| compound | space group | method | remark | result |
|---|---|---|---|---|
| In3Sr4 | R-3 | r²SCAN | - | unit-cell volume (hexagonal axes) 1479 Å³; number of atoms in the cell 42; volume per atom 35.22 Å³ |
| Sn2ZnS2Se | P3m1 | GGA-PBE | - | unit cell volume 190.2 Å³; number of formula units Z 1 |
| NiAs-type CuSn | P63/mmc | LAK | - | cell volume V 79.06 Å³; number of formula units Z 2 |
| O2Sr | C2/c | BLYP+D3(BJ) | - | volume of the conventional unit cell (Z = 4) 185.7 Å³ |
| BiScZr | P4/nmm | rVV10 | - | unit cell volume (Z = 2) 150.0 Å³; volume per atom 24.99 Å³ |
| Cs4F12PtRu | P-3m1 | GGA-PBE | - | unit cell volume 365.5 Å³; number of atoms in the cell 18; volume per atom 20.31 Å³ |
| MgZrRuRh | P4mm | PET-OMat-S (machine-learned potential) | - | conventional cell volume 65.83 Å³; number of formula units Z 1; volume per atom 16.46 Å³ |
| cubic perovskite BaGeO3 | - | rigid-ion Morse (force field) | - | unit cell volume 60.04 Å³; number of atoms in the cell 5 |
| CuFe3Sc2 | P6_3/mmc | r²SCAN | - | unit cell volume (12 atoms) 177.0 Å³ |
| As3Li5MgZn | P3m1 | r²SCAN | - | volume of the unit cell 167.5 Å³; number of formula units Z 1 |
| ordered In0.875Al0.125P | Amm2 | PET-MAD-S 1.6 (machine-learned potential) | - | conventional cell volume (32 atoms) 800.2 Å³ |
| La2PtZn | Amm2 | PET-OMAD-S (machine-learned potential) | doubtful: it relaxed to a cell whose proportions differ from the given one's by over 8% | unit cell volume (8 atoms) 200.0 Å³; volume per atom 25.00 Å³ |